Calculations on Cs<sub>2</sub>AgF<sub>4</sub> in Cmce with AM05 yield a total spin moment of 1.00 μB per formula unit.
Calculations on Y2NbO5 in R-3m with DFT-r2SCAN (remark: the magnetic order is undecided) yield a total spin moment of 1.00 μB per formula unit.
With r²SCAN+D4, we obtain for ZnI2 in P63mc a total spin moment of 0.00 μB per formula unit.
Calculations on NbCrTe<sub>5</sub> in P2<sub>1</sub>/m with HISS (remark: other calculations of this phase find no net moment) yield a total spin moment of 2.93 μB per formula unit.
With r²SCAN+rVV10, we obtain for K<sub>2</sub>NaInAs<sub>2</sub> in Ibam a total spin moment of 0.00 μB per formula unit.
Calculations on SrMn2NAs in Cmcm with DFT-r2SCAN yield a total spin moment of 0.00 μB per formula unit.
Calculations on rhombohedral BiFeO<sub>3</sub> in R3c with SCAN (remark: not the ground state) yield a total spin moment of 5.00 μB per formula unit.
With DFT-PBEsol, we obtain for CrZrCN in P4/mmm (remark: not the ground state) a total spin moment of 2.53 μB per formula unit.